Simulation summary

When γ-Fe2WO6 is calculated with harmonic phonons (r²SCAN+U, with PBEsol+U's Born charges), the first phononic bandgap edge ratio f_upper/f_lower from r2SCAN+U (1 when there is no gap) is 1.03, the E_ZPE (r²SCAN+U) is 70.2 meV atom⁻¹, the vibrational entropy at 298 K (r2SCAN+U) is 158.4 J/(mol K) and the harmonic isochoric heat capacity at 298 K from r2SCAN with a Hubbard U correction is 168.3 J/(mol K).